DFT results

With r²SCAN+U, we obtain for NiAlCrO4 (P41) (remark: without LO-TO splitting) a top zone-centre optical mode of 727 1/cm.
With r2SCAN meta-GGA, we obtain for half-Heusler IrSbTi (remark: without LO-TO splitting) a top zone-centre optical mode of 229 1/cm.
With r2SCAN meta-GGA, we obtain for BaMg5Si3 (#63) (remark: without LO-TO splitting) a top zone-centre optical mode of 372 1/cm.
With HSE06+D3(BJ), we obtain for BrI3Sn (#4) (remark: without LO-TO splitting) a top zone-centre optical mode of 262 1/cm.
Calculations on spinel MnSc2Se4 with r2SCAN meta-GGA (remark: without LO-TO splitting) yield a top zone-centre optical mode of 299 1/cm.
Calculations on Ba2NdNbO6 (barium neodymium niobate) (#225) with r2SCAN meta-GGA (remark: has imaginary modes; without LO-TO splitting) yield a top zone-centre optical mode of 814 1/cm.
Calculations on Al2CuIS3 (#8) with PET-OMat-S (machine-learned potential) (remark: without LO-TO splitting) yield a top zone-centre optical mode of 441 1/cm.
Calculations on In7Ge5 (Pmm2) with DFT (PBEsol) (remark: without LO-TO splitting) yield a top zone-centre optical mode of 144 1/cm.
Calculations on Bi2BrIS2 (#25) with HSE06+D3 (remark: without LO-TO splitting) yield a top zone-centre optical mode of 230 1/cm.
Calculations on Ca2Mg(BO3)2 (C2/m) with r2SCAN meta-GGA (remark: without LO-TO splitting) yield a top zone-centre optical mode of 1314 1/cm.
With DFT-LDA, we obtain for Ag2InSr (#216) (remark: without LO-TO splitting) a top zone-centre optical mode of 171 1/cm.
Calculations on Ga3AlN3Sb (P3m1) with HSE06 hybrid DFT (remark: without LO-TO splitting) yield a top zone-centre optical mode of 752 1/cm.